Formula, Space group, Case, Functional, Remark, γel [mJ/(mol K²)]
Ag2CuInS4, Ama2, -, PBEsol+DMFT, -, 14.208
VWRu, P4/nmm, "(100)-oriented surface, 6.1 Å film", PBEsol+DMFT, -, 10.383
Sc3RuCoAl4, P-6, -, PBEsol+DMFT, -, 15.570
CaCoS2, Pmmn, -, PBEsol+DMFT, -, 7.500
NiCo4Ge2, R-3m, -, PBEsol+DMFT, -, 35.560
Pd5ZnBi, P4/mmm, -, PBEsol+DMFT, -, 4.494
RuB, P-6m2, +2.4% biaxial strain in the (11-20) plane, PBEsol+DMFT, -, 1.458
FeCSi, C2/m, -, PBEsol+DMFT, not the ground state, 7.758
ScTiCu4Al2, I41/amd, "(110) surface, 6.4 Å film", PBEsol+DMFT, -, 12.336
Zr2CrAg, P4/mmm, -, PBEsol+DMFT, -, 12.520
Cs2NiH5, P4/mmm, -, PBEsol+DMFT, -, 1.520
VSn2TaSe8, P2/m, -, PBEsol+DMFT, -, 25.30